First-principles data

crystal	symmetry	functional	linear specific heat coefficient at the r2SCAN level [mJ/(mol K²)]
Nb3C2Se	P63/mmc	r2SCAN with the coupling to phonons	7.07
ScTi3N4	R-3m	r2SCAN with the coupling to phonons	10.13
orthorhombic Hg2PmTe	Cmcm	r2SCAN with the coupling to phonons	8.77
tetragonal Au2YSi2	I4/mmm	r2SCAN with the coupling to phonons	4.05